[DFT-HSE06] orthorhombic Ca2O4Pd (Pbam, orthorhombic), native O interstitial (O_i) (remark: further charges may be stable): transition level above valence band (0/-1) = 2.16 eV, transition level below conduction band (0/-1) = 0.28 eV